Calculated properties

Task: estimate the PET-OMATPES (a learned potential that was trained on r2SCAN), at its own relaxed structure and not DFT's result for cobalt monoboride (CoB) [Pnma].
Answer: unit-cell volume 60.48 Å³, number of atoms in the cell 8 and volume per atom 7.560 Å³

Q: What does r2SCAN+rVV10 give for Bi16Te3 [R-3m]?
A: The cell volume V (hexagonal axes, Z = 3) is 2010 Å³.

Q: What does HSE06 give for TlTi11Ge11TaO48 [Amm2]?
A: The cell volume is 1449 Å³ and the number of formula units Z is 2.

Q: What does r2SCAN+rVV10 give for B1 yttrium monosulfide?
A: The unit cell volume (8 atoms) is 167.4 Å³.

Task: estimate the r2SCAN result for Ni9Ti2Hf [P6_3/mmc].
Answer: unit cell volume (24 atoms) 283.0 Å³

Q: What does r2SCAN give for magnesium metasilicate (MgSiO3) [C2/m]?
A: The cell volume V (Z = 4) is 199.4 Å³ and the volume per atom is 9.970 Å³.

Task: estimate the PBE+U result for GdCo2Pb9 [P6/mmm].
Answer: volume of the unit cell 342.1 Å³, number of atoms in the cell 12 and volume per atom 28.51 Å³

Q: What does PBEsol give for Na2BrCl [P4/mmm]?
A: The unit cell volume is 95.84 Å³ and the number of formula units Z is 1.

Task: estimate the r2SCAN result for Al3GaSb4 [I-42m].
Answer: unit cell volume 470.4 Å³, number of atoms in the cell 16 and volume per atom 29.40 Å³

Task: estimate the r2SCAN result for Pb3Ni3Y2Lu [Amm2].
Answer: unit cell volume 368.3 Å³ and number of formula units Z 2

Q: What does r2SCAN give for Al4Zn2Au3Pd3 [P-3m1]?
A: The volume of the conventional unit cell is 179.0 Å³ and the number of formula units Z is 1.

Task: estimate the r2SCAN result for HfCuF2 [P1].
Answer: volume of the unit cell 1037 Å³ and number of atoms in the cell 80

Task: estimate the EAM (force field) result for Pt2Co4TaTi [Pmm2].
Answer: volume of the unit cell (8 atoms) 108.2 Å³

Task: estimate the LDA result for Al2ZnW [I-4m2].
Answer: volume of the conventional unit cell (Z = 2) 112.3 Å³

Q: What does r2SCAN give for Al4NiYSi2 [R-3m]?
A: The unit cell volume (hexagonal axes) is 433.4 Å³, the number of atoms in the cell is 24 and the volume per atom is 18.06 Å³.

Q: What does PBE give for Zn2Pr [Fd-3m]?
A: The unit cell volume (24 atoms) is 502.3 Å³ and the volume per atom is 20.93 Å³.